{"compound": "NbRh", "space_group": "#123", "system": "shear strain of +1.2% between the [100] and [001] directions", "method": "GGA-PBEsol", "lowest zone-center optical phonon frequency (negative if imaginary) [cm^-1]": 156.8}
{"compound": "Cs3ReH6", "space_group": "#225", "method": "GGA-PBEsol", "electronic density of states near the Fermi level (within about 0.2 eV) [states/eV per atom]": 0.634, "spin polarization ratio near the Fermi energy [%]": -100, "largest on-site spin moment [μ_B]": 0.710}
{"compound": "orthorhombic perovskite praseodymium indate", "system": "Fe_In", "method": "r2SCAN with HSE06 band edges", "0–0 transition energy for electron capture starting from charge state +1 [eV]": 2.82}
{"compound": "frankdicksonite (barium fluoride)", "system": "-0.8% biaxial strain parallel to (110)", "method": "r²SCAN", "ρ [g cm⁻³]": 4.961, "⟨dNN⟩ [Å]": 2.664, "shortest Ba nearest-neighbour distance [Å]": 2.664, "first-shell Ba bond distance (max.) [Å]": 2.679, "lattice strain Δd/d0 of the (110) planes [%]": 0.741, "experiment": "unstrained BaF2 (fluorite, Fm-3m): density 4.88 g/cm³ (single crystal, theoretical (X-ray) density)"}
{"compound": "Ba2Ir2Sn2N", "space_group": "#12", "method": "r²SCAN", "volume per atom [A^3/atom]": 25.8}
{"compound": "CsHoSiS4", "space_group": "P212121", "method": "r2SCAN+rVV10", "Vzz(Cs) [×10²¹ V/m²]": 7.01, "EFG asymmetry parameter η at the Cs site": 0.30, "abs(CQ) for Cs [MHz]": 0.582, "highest-frequency Cs NQR line [MHz]": 0.124, "Vzz(Si) [×10²¹ V/m²]": -1.13, "EFG asymmetry parameter η at the Si site": 0.63}
{"compound": "Mn11Fe(PO4)12", "space_group": "#6", "method": "r2SCAN+U", "effective mass of electrons [m0]": 1.90}
{"compound": "Li5VO(PO4)2", "space_group": "#72", "method": "r2SCAN+U", "c-axis hole mass mh,c [m0]": 1.3}
{"compound": "ScPdSi", "space_group": "#194", "method": "PET-MAD-S 1.6 (machine-learned potential)", "lowest zone-center optical phonon frequency (negative if imaginary) [cm^-1]": -92.36}
{"compound": "MnTa2S6", "space_group": "#2", "method": "r2SCAN+rVV10", "mean Mn spin magnetic moment including the spin polarization it induces [μ_B]": 5}
{"compound": "Cd2Sn2SbAs3", "space_group": "#5", "method": "r2SCAN + spin-orbit coupling", "remark": "The undoped crystal's own electrons and holes change the coefficient by 10 μV/K or more up to 10¹⁹ per cm³ at 300 K, up to 10¹⁹ at 600 K and up to 10²⁰ at 900 K, and the second set's often at heavier doping and lower temperature too. Those values, of which some even have their sign reversed, hang on the gap, and on giving electrons and holes the same relaxation time. r2SCAN usually makes a gap too narrow. HSE06 gives these bands a gap of 0.11 eV", "undoped Seebeck coefficient along the best-conducting direction at room temperature [μV K⁻¹]": -74, "undoped Seebeck coefficient along the best-conducting direction at 600 K [μV K⁻¹]": -55, "undoped Seebeck coefficient along the best-conducting direction at 900 K [μV K⁻¹]": -49, "intrinsic thermopower along the second most conductive direction at room temperature [μV K⁻¹]": -77, "intrinsic thermopower along the second most conductive direction at 600 K [μV K⁻¹]": -62, "intrinsic thermopower along the second most conductive direction at 900 K [μV K⁻¹]": -59}
{"compound": "Na2MgMnF6", "space_group": "#14", "method": "r2SCAN+U", "n(Mn 3d) per atom summed over filled states": 5.1, "barycentre of the filled part of the Mn 3d band referenced to the valence band edge Ev [eV]": -1.65, "n(F 2p) per atom summed over filled states": 5.8, "barycentre of the filled part of the F 2p band referenced to the valence band edge Ev [eV]": -4.14}